Task: estimate the TPSS result for NiB (nickel monoboride) (I41/amd, no. 141).
Answer: unit cell volume 126.6 Å³, number of atoms in the cell 16 and volume per atom 7.914 Å³

Task: estimate the LDA result for YbB6 (ytterbium hexaboride) (Pm-3m, no. 221).
Answer: unit cell volume 66.85 Å³ and number of atoms in the cell 7

Q: What does PBEsol give for Ti3Ni3Ge2Si (P-62m)?
A: The unit cell volume (9 atoms) is 119.0 Å³ and the volume per atom is 13.22 Å³.

Q: What does PBEsol give for zinc-blende aluminum arsenide?
A: The unit cell volume (8 atoms) is 183.2 Å³.

Task: estimate the r2SCAN result for Y4ZrRh5 (P4/mmm, no. 123).
Answer: unit cell volume 195.2 Å³ and number of formula units Z 1

Q: What does PBEsol give for LaNiAl (P4/nmm, no. 129)?
A: The unit cell volume (6 atoms) is 114.6 Å³ and the volume per atom is 19.10 Å³.

Q: What does r2SCAN+rVV10 give for Ba6SnO2 (C2/m, no. 12)?
A: The unit cell volume is 737.1 Å³ and the number of formula units Z is 2.

Q: What does r2SCAN give for Sc2CuSi2 (C2/m, no. 12)?
A: The unit cell volume is 330.4 Å³, the number of atoms in the cell is 20 and the volume per atom is 16.52 Å³.

Task: estimate the MACE-MPA-0 (machine-learned potential) result for ordered PtAl0.25Ga0.75Ge (P-43m, no. 215).
Answer: unit cell volume 216.2 Å³ and number of atoms in the cell 12

Q: What does PET-OMat-S (machine-learned potential) give for BaCaIrGa (R3m, no. 160)?
A: The unit cell volume (hexagonal axes) is 396.0 Å³ and the number of formula units Z is 3.

Q: What does PBE give for rock-salt titanium mononitride?
A: The unit cell volume is 76.65 Å³, the number of atoms in the cell is 8 and the volume per atom is 9.581 Å³.

Q: What does r2SCAN give for NiS (nickel monosulfide) (P42/m, no. 84)?
A: The unit cell volume (Z = 8) is 230.6 Å³ and the volume per atom is 14.41 Å³.

Q: What does r2SCAN give for MnCo2In3 (P4/mmm, no. 123)?
A: The unit cell volume (Z = 1) is 96.73 Å³.

Q: What does LDA give for ordered Mg0.5Zn0.5Se (P3m1, no. 156)?
A: The unit cell volume is 93.47 Å³ and the number of atoms in the cell is 4.

Task: estimate the HSE06 result for Sc3NbN4 (Cmmm, no. 65).
Answer: unit cell volume (16 atoms) 175.0 Å³

Q: What does r2SCAN give for Ag12Sn2BiSb (I4/mmm)?
A: The unit cell volume (32 atoms) is 619.0 Å³.

Task: estimate the r2SCAN result for Sn2PbSi2 (R3m, no. 160).
Answer: unit cell volume (hexagonal axes) 900.8 Å³, number of formula units Z 6 and volume per atom 30.03 Å³

Task: estimate the PBEsol result for Ti2VAu (Ama2, no. 40).
Answer: unit cell volume 244.0 Å³, number of atoms in the cell 16 and volume per atom 15.25 Å³

Q: What does HSEsol give for CsPbBr3 (cesium lead tribromide) (Pmmn, no. 59)?
A: The unit cell volume is 370.3 Å³ and the number of formula units Z is 2.

Task: estimate the HSE06 result for ordered Mg0.2Zn0.8O (I-4m2, no. 119).
Answer: unit cell volume 238.2 Å³ and number of atoms in the cell 20

Task: estimate the PBEsol+D3 result for InAl4Sb5 (I-4, no. 82).
Answer: unit cell volume 592.2 Å³ and number of formula units Z 2

Q: What does r2SCAN+rVV10 give for B19 TiPd?
A: The unit cell volume (Z = 2) is 61.44 Å³.

Q: What does MS1 give for NiAs-type ScTe (P63/mmc)?
A: The unit cell volume is 102.9 Å³, the number of formula units Z is 2 and the volume per atom is 25.73 Å³.

Task: estimate the r2SCAN result for ordered Ba0.5Sr0.5TiO3 (Imm2, no. 44).
Answer: unit cell volume (20 atoms) 251.2 Å³ and volume per atom 12.56 Å³